Computed values

TlSbTe2 (R-3m)
functional: r²SCAN
total magnetic moment: 0.00 μB per formula unit